DFT results

GGA-PBEsol gives RbTl3In4Se4 (#8) a volume of the unit cell of 730.8 Å³ and a number of formula units Z of 2.

rVV10 predicts that Zr4S5Se3 (Cm) has a unit cell volume of 581.2 Å³, a number of atoms in the cell of 24 and a volume per atom of 24.22 Å³.